Computed values

Within r2SCAN+D4, AlB2-type yttrium diboride is found to have a ΔHf of -0.66 eV per atom. Within r²SCAN, K6IrF12 in R-3 is found to have a ΔHf of -2.39 eV per atom. LiCu2SbS4 in I-4 was studied in SOGGA11, where its ΔHf equals -0.25 eV per atom. Ba4Ru3O10 in Cmce was studied in MS2, where its ΔHf equals -2.07 eV per atom. Na₂Be₄(B₂O₅)(BO₃)₂ in P1 was studied in PBE+D3, where its ΔHf equals -2.52 eV per atom. Rb₄HgP₂ in R-3m was studied in GGA-PBEsol, where its ΔHf equals -0.35 eV per atom. Y₄Pd₃Sn in Pmm2 was studied in r²SCAN, where its ΔHf equals -0.87 eV per atom. Within GGA-PBEsol, CuTiN₂ in Pnma is found to have a ΔHf of -0.70 eV per atom. C₃₀H₂₄CoN₄O₈ in P-1 was studied in r2SCAN+rVV10, where its ΔHf equals -0.28 eV per atom. Within GGA-PBEsol, CdHg2Zn3Te6 in P3m1 is found to have a ΔHf of -0.29 eV per atom. La₂ZnGeC₆ in P-6m2 was studied in r²SCAN, where its ΔHf equals -0.36 eV per atom. Within r2SCAN+U, Tl2InMoF6 in Pmmn is found to have a ΔHf of -2.26 eV per atom.